{"compound": "diamond (carbon)", "system": "aluminum-vacancy pair (AlC–VC)", "method": "HSE06 hybrid DFT", "total magnetic moment in charge state +1 [μB]": 0, "total magnetic moment in charge state 0 [μB]": 1, "total magnetic moment in charge state -1 [μB]": 2, "total magnetic moment in charge state -2 [μB]": 1}